compound, symmetry, theory, remark, formation energy from the elements [eV/atom]
CaRh2Cu4, "I4/mmm, No. 139", r2SCAN meta-GGA, -, -0.11
Pd2AuCu, "P4/mmm, No. 123", HSE06 hybrid DFT, doubtful: it includes the strain energy of another functional's geometry, -0.16
Zr3Mn2Pt, "P4/mmm, No. 123", r2SCAN meta-GGA, -, -0.36
Pr2Y2BBr5, "C2/m, No. 12", r²SCAN+rVV10, -, -1.63